DFT results

Within HSE12s, TaAu2 in Cmmm is found to have a cell volume (6 atoms) of 102.4 Å³ and a volume per atom of 17.07 Å³. Rb4Hf3S14 in C2/c, no. 15 was studied in r2SCAN+rVV10, where its unit-cell volume (84 atoms) equals 2191 Å³. Within r2SCAN0, BaHgHf7O16 in R3, no. 146 is found to have a unit-cell volume (hexagonal axes) of 937.5 Å³ and a number of formula units Z of 3. Within PBEsol, Cu2Ta2P3Cl3 in Amm2 is found to have a volume of the unit cell (Z = 2) of 346.3 Å³. Within vdW-DF2, sodium sulphite (Na2SO3) in P-3, no. 147 is found to have a unit cell volume (12 atoms) of 164.0 Å³. antimony trichloride difluoride (SbCl3F2) in I4, no. 79 was studied in r2SCAN+D4, where its cell volume equals 1187 Å³ and its number of formula units Z equals 8. Mg2CaI6 in C2/m, no. 12 was studied in r2SCAN+rVV10, where its unit cell volume equals 656.3 Å³ and its number of atoms in the cell equals 18. BaGa2H2 in P-3m1 was studied in PBE, where its cell volume equals 89.85 Å³ and its number of atoms in the cell equals 5. Ga7AlP8 in P3m1, no. 156 was studied in PBEsol, where its unit cell volume equals 321.9 Å³, its number of atoms in the cell equals 16 and its volume per atom equals 20.12 Å³. Within PBEsol, SrCaSb2O4Cl2 in Amm2, no. 38 is found to have a unit-cell volume of 352.9 Å³, a number of formula units Z of 2 and a volume per atom of 17.65 Å³. Within r2SCAN+D3(BJ), Re2S3Se in P-1, no. 2 is found to have a volume of the conventional unit cell of 228.2 Å³, a number of atoms in the cell of 12 and a volume per atom of 19.02 Å³. Ba2Pd2SeS3 in Ima2, no. 46 was studied in PBEsol, where its unit cell volume equals 813.5 Å³ and its number of atoms in the cell equals 32. Sc2NiP in Amm2, no. 38 was studied in PET-OMat-S (machine-learned potential), where its unit-cell volume (Z = 2) equals 134.5 Å³ and its volume per atom equals 16.81 Å³. KScO2 in P63/mmc was studied in PET-OMat-S (machine-learned potential), where its conventional cell volume (Z = 2) equals 112.5 Å³ and its volume per atom equals 14.06 Å³. Within MACE-MPA-0 (machine-learned potential), CdTiAl2 in P4/mmm, no. 123 is found to have a volume of the unit cell (Z = 1) of 67.16 Å³ and a volume per atom of 16.79 Å³. BaLaMgRuO6 in Pc, no. 7 was studied in r²SCAN, where its unit cell volume equals 254.0 Å³, its number of formula units Z equals 2 and its volume per atom equals 12.70 Å³. Within r2SCAN+rVV10, GaTiAsO6 in Pc is found to have a unit cell volume of 699.8 Å³ and a number of formula units Z of 8. Within LDA, K2O in Pnma is found to have a unit-cell volume of 214.5 Å³ and a number of formula units Z of 4. Within rev-vdW-DF2, TiTa3SSe7 in Pm, no. 6 is found to have a volume of the unit cell (12 atoms) of 263.0 Å³. Within HSE06, BaEr2ZnO5 in Pnma, no. 62 is found to have a unit cell volume of 485.3 Å³ and a number of atoms in the cell of 36. Cu3VS2Te2 in Cmm2, no. 35 was studied in PBEsol, where its cell volume equals 344.8 Å³ and its number of atoms in the cell equals 16. B2 nickel monoaluminide in Pm-3m, no. 221 was studied in PBEsol, where its unit cell volume (2 atoms) equals 23.44 Å³. Within r²SCAN, AuGaAl in R-3m, no. 166 is found to have a unit cell volume (hexagonal axes, 18 atoms) of 329.6 Å³. AlSe in P63mc was studied in rev-vdW-DF2, where its cell volume (Z = 8) equals 401.5 Å³.